First-principles data

- Au4Sc3 in I4/mmm: r2SCAN unit cell volume 269.5 Å³, number of formula units Z 2
- zincblende cadmium telluride in F-43m: HSE06 unit-cell volume (Z = 4) 282.9 Å³, volume per atom 35.36 Å³
- SiGa in F-43m: LDA unit cell volume 168.8 Å³, number of atoms in the cell 8, volume per atom 21.10 Å³
- LaCaOCl3 in Cmmm: r²SCAN+rVV10 conventional cell volume (Z = 4) 552.7 Å³, volume per atom 23.03 Å³
- Nb10C7 in C2/m: r2SCAN unit cell volume (34 atoms) 442.3 Å³
- Ti6BAs2 in P-62m: r2SCAN unit cell volume 133.0 Å³, number of formula units Z 1
- antiperovskite SnSc3C: r2SCAN volume of the conventional unit cell 92.50 Å³, number of formula units Z 1
- Na6SO5 in P3: PBEsol unit-cell volume (Z = 1) 167.2 Å³
- Al4YSr in I-4m2: PET-OMat-S (machine-learned potential) unit cell volume 299.2 Å³, number of formula units Z 2
- LiNbO3-type magnesium metastannate: PBEsol cell volume V (hexagonal axes) 335.9 Å³, number of atoms in the cell 30, volume per atom 11.20 Å³
- Al3N2P in Cmc21: MACE-MPA-0 (machine-learned potential) volume of the unit cell (24 atoms) 320.3 Å³
- AgLaO2 in R-3m: SevenNet-l3i5 (machine-learned potential) volume of the conventional unit cell (hexagonal axes, Z = 3) 237.7 Å³
- fluorite-type magnesium fluoride: PET-OMat-S (machine-learned potential) unit-cell volume (12 atoms) 124.9 Å³
- GeTiO3 in P4mm: PBEsol volume of the conventional unit cell 61.67 Å³, number of atoms in the cell 5
- TiHf3O8 in P-1: r2SCAN unit cell volume 267.1 Å³, number of formula units Z 2, volume per atom 11.13 Å³
- Ti2ZrHfO8 in I-4m2: PBE volume of the conventional unit cell 299.0 Å³, number of formula units Z 2
- AuRbSe2 in P4/mbm: HSEsol cell volume V 232.7 Å³, number of formula units Z 2
- Sn2Os3La in P6/mmm: PBE unit cell volume 121.9 Å³, number of formula units Z 1
- KLiSeCl6 in P312: r²SCAN+rVV10 unit cell volume 240.0 Å³, number of formula units Z 1, volume per atom 26.67 Å³
- ordered InP0.5As0.5 in R3m: MACE-MPA-0 (machine-learned potential) conventional cell volume (hexagonal axes, 24 atoms) 675.3 Å³
- NaGaSnN2 in P63mc: HSE06 unit-cell volume 144.2 Å³, number of formula units Z 2
- NiFeAs4 in R-3m: PBEsol volume of the conventional unit cell (hexagonal axes, Z = 3) 281.9 Å³, volume per atom 15.66 Å³
- PtU2S4 in Fdd2: r2SCAN unit cell volume (Z = 8) 1197 Å³
- cubic perovskite lithium tantalate: PBEsol unit-cell volume (Z = 1) 60.80 Å³